{"compound": "Al2TeSe4", "space_group": "I4/m", "system": "bands: hse06, direction: fastest, kelvin: 300, field: 100, length: 50, deformation: 0.5", "method": "ensemble Monte Carlo (on r2SCAN's valleys corrected by HSE06, with an input set by hand)", "remark": "with an input chosen by hand, with couplings borrowed from higher states", "maximum of the electron velocity–field curve [10⁷ cm/s]": 0.62, "electric field to reach 90% of the maximum electron drift velocity [kV/cm]": 250, "drift velocity of electrons in an electric field of 100 kV/cm [10⁷ cm/s]": 0.29, "average energy per electron in an electric field of 100 kV/cm [eV]": 0.049, "average electron velocity over the first 50 nm at 100 kV/cm [10⁷ cm/s]": 0.28, "Monte Carlo electron mobility along the field [cm² V⁻¹ s⁻¹]": 33}